Simulation summary

Q: What does r2SCAN with spin–orbit coupling give for holes in BaO$_{6}$SbTa (space group No. 163)?
A: The Seebeck coefficient at 300 K and a carrier concentration of 1e+18 cm⁻³ is 626 μV K⁻¹, the Seebeck coefficient at 300 K and a carrier concentration of 1e+19 cm⁻³ is 430 μV K⁻¹, the Seebeck coefficient at 300 K and a carrier concentration of 1e+20 cm⁻³ is 251 μV K⁻¹ and the Seebeck coefficient at 300 K and a carrier concentration of 1e+21 cm⁻³ is 113 μV K⁻¹.

Q: What does r2SCAN with spin–orbit coupling give for electrons in O$_{6}$SrTa$_{2}$ (space group No. 12)?
A: The Seebeck coefficient at 300 K and a carrier concentration of 1e+18 cm⁻³ is -570 μV K⁻¹, the Seebeck coefficient at 300 K and a carrier concentration of 1e+19 cm⁻³ is -373 μV K⁻¹, the Seebeck coefficient at 300 K and a carrier concentration of 1e+20 cm⁻³ is -188 μV K⁻¹ and the Seebeck coefficient at 300 K and a carrier concentration of 1e+21 cm⁻³ is -92 μV K⁻¹.